First-principles data

Calculations on tetragonal CaMg<sub>6</sub>Y (#123) with r²SCAN+SOC yield a formation enthalpy of -0.05 eV atom⁻¹.